First-principles data

When intermetallic NaBaPt2Pb4 (Amm2, orthorhombic) is calculated with r2SCAN meta-GGA, the Fermi-level DOS including spin-orbit effects is 0.36 per eV per atom.
When silver tantalum oxide (Ag2Ta2O7) (Fd-3m, cubic) is calculated with r2SCAN meta-GGA, the Fermi-level DOS including spin-orbit effects is 0.33 per eV per atom.
We ran r2SCAN meta-GGA on rhodium iridium telluride (RhIr2Te6) (C2/m, monoclinic) and found that its Fermi-level DOS including spin-orbit effects is 0.22 per eV per atom.
We ran r2SCAN meta-GGA on intermetallic Rh3IrGa4 (P4/mmm, tetragonal) and found that its Fermi-level DOS including spin-orbit effects is 0.37 per eV per atom.
When TaNi5 (Cmmm) is calculated with r2SCAN meta-GGA, the Fermi-level DOS including spin-orbit effects is 0.72 per eV per atom and the atomisation energy per atom including spin-orbit effects is 5.26 eV per atom.
We ran r2SCAN+rVV10 on La6IrP2S3 (C2/m) and found that its Fermi-level DOS including spin-orbit effects is 0.47 per eV per atom and its atomisation energy per atom including spin-orbit effects is 5.96 eV per atom.
We ran r2SCAN+rVV10 on Cs2Sn2Sb2Te (C2/m) and found that its Fermi-level DOS including spin-orbit effects is 0.26 per eV per atom.
When Ca2Pt2Ga3Ge (Cm) is calculated with r2SCAN meta-GGA, the Fermi-level DOS including spin-orbit effects is 0.35 per eV per atom.